Formula	Space group	Theory	Result
ZrLaS3	Cmcm	r2SCAN meta-GGA	reflectance (450 nm) 26 %; reflectance (550 nm) 16 %; reflectance (633 nm) 20 %; reflectance (650 nm) 21 %
CmMnAsO	P4/nmm	HSE06 hybrid DFT	theoretical least direct gap 1.56 eV; theoretical band gap with spin-orbit coupling 1.41 eV